{"formula": "AgRuF6", "sg": "R-3, rhombohedral", "case": "under uniaxial strain of +1.2% in the [0001] direction", "xc": "HSE06 hybrid DFT", "largest atomic spin magnetic moment [μB]": 2.269, "uniaxial normal stress (compression negative) [GPa]": 0.131}
{"formula": "YNH3Br3", "sg": "P-1, triclinic", "xc": "r2SCAN+rVV10", "volume per atom [Å^3/atom]": 20.8}
{"formula": "Hf", "sg": "P6/mmm", "xc": "r2SCAN meta-GGA", "heat of formation [eV per atom]": 0.03}
{"formula": "Ag3FeTi8", "sg": "P4/mmm, tetragonal", "xc": "r2SCAN meta-GGA", "per-atom electron population of the occupied Ti(3d) states": 2.9, "EF-referenced center of mass of the occupied Ti 3d partial DOS [eV]": -1.36, "per-atom electron population of the occupied Fe(3d) states": 7.0, "EF-referenced center of mass of the occupied Fe 3d partial DOS [eV]": -1.82, "per-atom electron population of the occupied Ag(4d) states": 9.7, "EF-referenced center of mass of the occupied Ag 4d partial DOS [eV]": -5.41}
{"formula": "L10 NbIr(100) on top of cubic GaP(110)", "xc": "r2SCAN+rVV10", "shortest nearest-neighbor distance across the interface [angstrom]": 2.23, "potential step due to the interface dipole [eV]": -0.06}
{"formula": "In2Ni9Nb", "sg": "P4/mmm, tetragonal", "xc": "r2SCAN meta-GGA", "NN Nb–Ni separation [angstrom]": 2.54, "Ni–Ni nearest-neighbor distance [angstrom]": 2.54, "NN Ni–In separation [angstrom]": 2.60}
{"formula": "FeMgSc2", "sg": "I4/mmm, tetragonal", "xc": "r2SCAN meta-GGA", "heat of formation [eV per atom]": 0.10}
{"formula": "Mo3MgS4", "sg": "P-1, triclinic", "xc": "r2SCAN meta-GGA", "ΔE_hull [meV atom⁻¹]": 0.0, "cohesive energy [eV per atom]": 4.79, "D_calc [g/cm³]": 5.15}
{"formula": "C24H22Cl2CoN6O2", "sg": "P-1, triclinic", "xc": "r2SCAN+rVV10", "net magnetic moment μ [Bohr magnetons per atom]": 0.05}
{"formula": "BaVO(H2PO4)(PO4)·H2O", "sg": "P21/c, monoclinic", "xc": "r2SCAN+U", "V magnetic moment [μB]": 0.72}
{"formula": "GdAl", "sg": "Pbcm", "case": "(111) surface", "xc": "r2SCAN meta-GGA", "work function Φ [eV]": 3.05}
{"formula": "ReO3-type WO3", "case": "applied [001]–[110] shear of +6.75%", "xc": "HSE06 hybrid DFT", "remark": "without LO-TO splitting", "ω_max(Γ) [cm-1]": 619}